DFT results

NdTe (100) [Fm$\bar{3}$m]/MoS$_2$ (0001) [R3m] stack / r2SCAN+rVV10 / minimum interfacial distance 2.82 Å / interface dipole -1.86 eV
BaCuSi$_3$ (I4mm) / r²SCAN / D(E$_F$) 0.19 per eV per atom